Calculations on monoclinic Zn2LiNaH6 (#15) with r2SCAN shifted to the HSE06 gap yield a refractive index at 589 nm (nearly perpendicular to the bc plane) of 1.83, a refractive index at 589 nm (along b) of 1.85 and a refractive index at 589 nm (at 6° from c) of 1.91.
With r2SCAN shifted to the HSE06 gap, we obtain for triclinic Be8Na6O11 (#2) a refractive index at 589 nm (at 60° from b) of 1.57, a refractive index at 589 nm (at 35° from a) of 1.57 and a refractive index at 589 nm (at 23° from c) of 1.59.
Calculations on monoclinic PdZnAg2F6 (#14) with r2SCAN shifted to the HSE06 gap yield a refractive index at 589 nm (at 24° from c) of 1.83, a refractive index at 589 nm (along b) of 1.85 and a refractive index at 589 nm (at 40° from a) of 1.92.
Calculations on C12H9Br2O4P (Pc) with r2SCAN+rVV10 shifted to the HSE06 gap yield a refractive index at 589 nm (along b) of 1.76, a refractive index at 589 nm (at 37° from a) of 1.82 and a refractive index at 589 nm (at 18° from c) of 1.86.
Calculations on KYHP3O10 (P-1) with r2SCAN shifted to the HSE06 gap yield a refractive index at 589 nm (at 57° from b) of 1.60, a refractive index at 589 nm (at 26° from a) of 1.61 and a refractive index at 589 nm (at 36° from c) of 1.62.
Calculations on orthorhombic Ge2TeSe (#26) with r2SCAN+rVV10 shifted to the HSE06 gap yield a refractive index at 589 nm (along a) of 4.41, a refractive index at 589 nm (along b) of 4.48 and a refractive index at 589 nm (along c) of 6.77.
With r2SCAN+U shifted to the HSE06 gap, we obtain for trigonal MnLi2O2 (#164) a refractive index at 589 nm (across c) of 1.85 and a refractive index at 589 nm (along c) of 1.86.
With r2SCAN+rVV10 shifted to the HSE06 gap, we obtain for monoclinic C2H8NO2P (#14) a refractive index at 589 nm (at 40° from a) of 1.60, a refractive index at 589 nm (at 31° from c) of 1.62 and a refractive index at 589 nm (along b) of 1.62.
Calculations on triclinic WVO4 (#2) with r2SCAN+U shifted to the HSE06 gap yield a refractive index at 589 nm (at 44° from a) of 2.20, a refractive index at 589 nm (at 44° from c) of 2.58 and a refractive index at 589 nm (at 46° from b) of 2.78.
Calculations on triclinic C9H11ClFNPd (#2) with r2SCAN+rVV10 shifted to the HSE06 gap yield a refractive index at 589 nm (at 40° from a) of 1.63, a refractive index at 589 nm (at 16° from b) of 1.91 and a refractive index at 589 nm (at 34° from c) of 1.99.
Calculations on Ca6P3N (R-3) with r2SCAN+rVV10 shifted to the HSE06 gap yield a refractive index at 589 nm (across c) of 2.87 and a refractive index at 589 nm (along c) of 2.85.
Calculations on monoclinic Cr2Na2SiS6 (#12) with r2SCAN shifted to the HSE06 gap yield a refractive index at 589 nm (perpendicular to the ab plane) of 2.41, a refractive index at 589 nm (along b) of 2.84 and a refractive index at 589 nm (along a) of 2.86.
With r2SCAN shifted to the HSE06 gap, we obtain for monoclinic CaTl2F8 (#12) a refractive index at 589 nm (at 35° from c) of 1.56, a refractive index at 589 nm (along b) of 1.57 and a refractive index at 589 nm (at 21° from a) of 1.62.
Calculations on tetragonal SnTl2MnPo4 (#121) with r2SCAN+rVV10 shifted to the HSE06 gap yield a refractive index at 589 nm (across c) of 4.08 and a refractive index at 589 nm (along c) of 4.16.
With r2SCAN+rVV10 shifted to the HSE06 gap, we obtain for triclinic C6H24Cl6N3Sb (#2) a refractive index at 589 nm (at 30° from c) of 1.72, a refractive index at 589 nm (at 51° from b) of 1.74 and a refractive index at 589 nm (at 26° from a) of 1.78.
Calculations on monoclinic CoGeSe (#4) with r2SCAN shifted to the HSE06 gap yield a refractive index at 589 nm (perpendicular to the ab plane) of 4.65, a refractive index at 589 nm (along a) of 4.94 and a refractive index at 589 nm (along b) of 4.99.
Calculations on tetragonal SnGaAgTe4 (#82) with r2SCAN shifted to the HSE06 gap+SOC yield a refractive index at 589 nm (across c) of 3.76 and a refractive index at 589 nm (along c) of 3.81.
With r2SCAN+rVV10 shifted to the HSE06 gap, we obtain for monoclinic EuSrI4 (#10) a refractive index at 589 nm (perpendicular to the bc plane) of 1.85, a refractive index at 589 nm (along c) of 1.88 and a refractive index at 589 nm (along b) of 1.89.
With r2SCAN+rVV10 shifted to the HSE06 gap, we obtain for triclinic TaS2BrCl (#2) a refractive index at 589 nm (nearly perpendicular to the ab plane) of 2.38, a refractive index at 589 nm (at 16° from b) of 2.52 and a refractive index at 589 nm (at 43° from a) of 2.63.
With r2SCAN shifted to the HSE06 gap, we obtain for monoclinic Pa2CuLi2S6 (#12) a refractive index at 589 nm (perpendicular to the ab plane) of 2.55, a refractive index at 589 nm (along b) of 2.63 and a refractive index at 589 nm (along a) of 3.30.
With r2SCAN shifted to the HSE06 gap, we obtain for LiBiIn4S8 (R3m) a refractive index at 589 nm (across c) of 2.85 and a refractive index at 589 nm (along c) of 2.96.
Calculations on triclinic C12H14O2S (#2) with r2SCAN+rVV10 shifted to the HSE06 gap yield a refractive index at 589 nm (at 30° from a) of 1.62, a refractive index at 589 nm (at 21° from c) of 1.88 and a refractive index at 589 nm (at 58° from b) of 1.97.
Calculations on monoclinic PuHgLiO5 (#15) with r2SCAN shifted to the HSE06 gap yield a refractive index at 589 nm (along b) of 2.31, a refractive index at 589 nm (at 12° from a) of 2.37 and a refractive index at 589 nm (at 34° from c) of 2.54.
With r2SCAN+rVV10 shifted to the HSE06 gap, we obtain for Hg3GeSe2F6 (P-3m1) a refractive index at 589 nm (across c) of 2.26 and a refractive index at 589 nm (along c) of 2.08.
Calculations on monoclinic Ce2LiNaBr8 (#10) with r2SCAN+U shifted to the HSE06 gap yield a refractive index at 589 nm (at 39° from a) of 1.70, a refractive index at 589 nm (along b) of 1.74 and a refractive index at 589 nm (at 42° from c) of 1.77.
Calculations on Li2CaNpSe4 (P2/m) with r2SCAN shifted to the HSE06 gap yield a refractive index at 589 nm (at 50° from a) of 2.61, a refractive index at 589 nm (along b) of 2.80 and a refractive index at 589 nm (at 31° from c) of 2.83.
Calculations on monoclinic indium vanadate (#12) with r2SCAN shifted to the HSE06 gap yield a refractive index at 589 nm (at 25° from c) of 2.14, a refractive index at 589 nm (at 42° from a) of 2.32 and a refractive index at 589 nm (along b) of 2.47.
Calculations on rhombohedral ZrCdBi2O6 (#146) with r2SCAN shifted to the HSE06 gap yield a refractive index at 589 nm (across c) of 2.38 and a refractive index at 589 nm (along c) of 2.30.
Calculations on monoclinic VRb2Cl4F2 (#12) with r2SCAN+U+rVV10 shifted to the HSE06 gap yield a refractive index at 589 nm (at 9° from a) of 1.69, a refractive index at 589 nm (along b) of 1.80 and a refractive index at 589 nm (nearly perpendicular to the ab plane) of 1.81.
With r2SCAN+U shifted to the HSE06 gap, we obtain for trigonal UTlRbBr6 (#163) a refractive index at 589 nm (across c) of 1.81 and a refractive index at 589 nm (along c) of 1.76.
Calculations on orthorhombic Li3ClF2 (#71) with r2SCAN shifted to the HSE06 gap yield a refractive index at 589 nm (along a) of 1.57, a refractive index at 589 nm (along b) of 1.56 and a refractive index at 589 nm (along c) of 1.54.
Calculations on monoclinic MgKCsCl4 (#11) with r2SCAN+rVV10 shifted to the HSE06 gap yield a refractive index at 589 nm (along b) of 1.61, a refractive index at 589 nm (nearly perpendicular to the bc plane) of 1.62 and a refractive index at 589 nm (at 8° from c) of 1.62.